Computed values

| crystal | system | functional | remark | result |
|---|---|---|---|---|
| amorphous Na2Si2O5 | V on Si's site, mean over sites | hybrid DFT (HSE06) | this method missed its lab check; a learned potential made the glass; HSE06 spreads holes too much in silica; often inside a band | vertical charge transition level above the VBM, charge 0 to -1 5.26 eV; EC − Et, vertical transition 0 → -1 -0.04 eV |
| amorphous O-Zr-Al (18.2 at.% Zr and 18.2 at.% Al, balance O) | O-site Cl, averaged over sites | hybrid DFT (HSE06) | this method missed its lab check; a learned potential made the glass; only 1 of 6 sites gave a value | vertical charge transition level above the VBM, charge +1 to 0 5.55 eV; EC − Et, vertical transition +1 → 0 -0.01 eV; vertical charge transition level above the VBM, charge 0 to +1 2.86 eV; EC − Et, vertical transition 0 → +1 2.68 eV; vertical charge transition level above the VBM, charge -1 to 0 3.79 eV; EC − Et, vertical transition -1 → 0 1.75 eV |
| amorphous O-Ti (33.3 at.% Ti, balance O) | Ag in an interstitial position, averaged over sites | hybrid DFT (HSE06) | this method missed its lab check; a learned potential made the glass; often inside a band | vertical charge transition level above the VBM, charge +2 to +3 -0.10 eV; EC − Et, vertical transition +2 → +3 4.34 eV |
| amorphous O-W (25 at.% W, balance O) | W-site Ce, averaged over sites | hybrid DFT (HSE06) | this method missed its lab check; a learned potential made the glass; only 2 of 6 sites gave a value | vertical charge transition level above the VBM, charge -1 to 0 1.06 eV; EC − Et, vertical transition -1 → 0 2.67 eV |
| amorphous O-Ge (33.3 at.% Ge, balance O) | Cu in an interstitial position, averaged over sites | hybrid DFT (HSE06) | this method missed its lab check; a learned potential made the glass | vertical charge transition level above the VBM, charge +2 to +1 2.78 eV; EC − Et, vertical transition +2 → +1 2.45 eV; vertical charge transition level above the VBM, charge 0 to +1 1.12 eV; EC − Et, vertical transition 0 → +1 4.12 eV; vertical charge transition level above the VBM, charge 0 to -1 5.34 eV; EC − Et, vertical transition 0 → -1 -0.10 eV |
| amorphous SiN (atomic ratio Si:N = 42.9:57.1) | Pt in an interstitial position, averaged over sites | hybrid DFT (HSE06) | this method missed its lab check in oxides; a learned potential made the glass; often inside a band | vertical charge transition level above the VBM, charge +1 to +2 -0.36 eV; EC − Et, vertical transition +1 → +2 4.59 eV |
| amorphous Y2O3 | H on O's site, mean over sites | hybrid DFT (HSE06) | this method missed its lab check; a learned potential made the glass | vertical charge transition level above the VBM, charge 0 to +1 3.28 eV; EC − Et, vertical transition 0 → +1 1.95 eV; vertical charge transition level above the VBM, charge -1 to 0 3.71 eV; EC − Et, vertical transition -1 → 0 1.53 eV |
| amorphous HfAl2O5 | Ga on Al's site, mean over sites | hybrid DFT (HSE06) | this method missed its lab check; a learned potential made the glass; only 2 of 6 sites gave a value | vertical charge transition level above the VBM, charge +1 to 0 2.16 eV; EC − Et, vertical transition +1 → 0 3.55 eV |
| amorphous Si-N-O (40 at.% N and 20 at.% O, balance Si) | antisite Si on the N site, averaged over sites | hybrid DFT (HSE06) | this method missed its lab check in oxides; a learned potential made the glass | vertical charge transition level above the VBM, charge +2 to +1 1.82 eV; EC − Et, vertical transition +2 → +1 2.96 eV; vertical charge transition level above the VBM, charge +1 to 0 3.63 eV; EC − Et, vertical transition +1 → 0 1.05 eV; vertical charge transition level above the VBM, charge 0 to +1 0.73 eV; EC − Et, vertical transition 0 → +1 4.05 eV |
| amorphous O-Zr (33.3 at.% Zr, balance O) | Zr-site Ca, averaged over sites | hybrid DFT (HSE06) | this method missed its lab check; a learned potential made the glass; only 1 of 6 sites gave a value | vertical charge transition level above the VBM, charge -2 to -1 0.11 eV; EC − Et, vertical transition -2 → -1 5.12 eV |